Calculations on Cs2MgZnAg2Se4 (space group C222) with DFT (r2SCAN) yield a volume of the conventional unit cell (20 atoms) of 597.9 Å³.